Q: What does PBE+D3(BJ) give for In2GaAlS6 [#187]?
A: The volume of the conventional unit cell is 211.1 Å³ and the number of formula units Z is 1.

Q: What does PBEsol+D3(BJ) give for InGa2AlP4 [#115]?
A: The volume of the conventional unit cell (8 atoms) is 169.3 Å³.

Q: What does DFT (PBEsol) give for Li3VS4 [#215]?
A: The volume of the conventional unit cell is 204.1 Å³ and the number of formula units Z is 1.

Task: estimate the DFT (PBEsol) result for zinc blende LiI.
Answer: volume of the conventional unit cell (8 atoms) 253.6 Å³

Q: What does DFT (PBEsol) give for Ni2Ge [#62]?
A: The volume of the conventional unit cell is 137.3 Å³ and the number of formula units Z is 4.

Task: estimate the WC result for simple cubic Bi [#221].
Answer: volume of the conventional unit cell 33.82 Å³ and number of atoms in the cell 1

Task: estimate the SCAN result for Mg4AuAl [I422].
Answer: volume of the conventional unit cell 237.6 Å³ and number of atoms in the cell 12

Q: What does DFT (PBE) give for NiSnAs2 [R3m]?
A: The volume of the conventional unit cell (hexagonal axes, Z = 3) is 282.0 Å³.

Task: estimate the r2SCAN+rVV10 result for PtSc3TeI2 [#160].
Answer: volume of the conventional unit cell (hexagonal axes, Z = 3) 569.5 Å³ and volume per atom 27.12 Å³

Q: What does r2SCAN meta-GGA give for La5Ti4O15 [#165]?
A: The volume of the conventional unit cell (Z = 2) is 588.5 Å³.

Task: estimate the HSE06 hybrid DFT result for LaAu4Al3 [P4/mmm].
Answer: volume of the conventional unit cell (Z = 1) 160.5 Å³

Task: estimate the OFR2 result for Ta4NbMo2 [#65].
Answer: volume of the conventional unit cell (Z = 2) 245.2 Å³